First-principles data

We ran HSE06 on fluorine at the selenium position (FSe) in AgGaP2Se6 (P-31c) and found that its (+/-) level relative to the valence band maximum is 0.87 eV and its (+/-) level's depth below the conduction band minimum is 0.49 eV.

We ran r²SCAN with HSE06 band edges on Si on Ga's site in MgGa4O7 (C2/c) (site 8f at 0.15 0.08 0.83) and found that its (+/0) level relative to the valence band maximum is 4.47 eV and its (+/0) level's depth below the conduction band minimum is 0.04 eV.

When Al on Zn's site in MgCd2ZnTe4 (I-4) is calculated with HSE06, the (+/0) level relative to the valence band maximum is 2.12 eV and the (+/0) level's depth below the conduction band minimum is 0.02 eV.

We ran PBE0 on yttrium at the hafnium position paired with aluminum at the zirconium position (YHf–AlZr) in ordered Hf0.5Zr0.5O2 (Pc) (an ordered alloy) and found that its (0/2-) level relative to the valence band maximum is 1.87 eV.

When zinc at the gallium position paired with carbon at the nitrogen position (ZnGa–CN) in wurtzite GaN is calculated with r2SCAN, the (4+/-) level relative to the valence band maximum is 0.19 eV and the (-/2-) level relative to the valence band maximum is 1.64 eV.

When a tellurium-site vacancy (VTe) in MgGeTe2 (R-3m) is calculated with HSE06 (remark: further charges may be stable), the (2+/0) level relative to the valence band maximum is 0.54 eV and the (2+/0) level's depth below the conduction band minimum is 0.09 eV.

We ran r²SCAN with HSE06 band edges on Ni on Mg's site in olivine-type Mg2SiS4 (Pnma) (site 4a at 0 0 0) and found that its (2+/+) level relative to the valence band maximum is 0.03 eV, its (2+/+) level's depth below the conduction band minimum is 4.00 eV, its (+/0) level relative to the valence band maximum is 0.75 eV, its (+/0) level's depth below the conduction band minimum is 3.28 eV, its (0/-) level relative to the valence band maximum is 3.24 eV and its (0/-) level's depth below the conduction band minimum is 0.78 eV.

When an oxygen-site vacancy (VO) in barium platinum oxide Ba5Pt2O9 (P321) (site 6g at 0.18 0.49 0.47) is calculated with r²SCAN with HSE06 band edges (remark: further charges may be stable), the (+/0) level relative to the valence band maximum is 1.00 eV and the (+/0) level's depth below the conduction band minimum is 2.67 eV.